DFT results

CaPd5Zn2 [I4/mmm, #139] was studied in DFT (r2SCAN), where its formation energy per atom equals -0.60 eV/atom.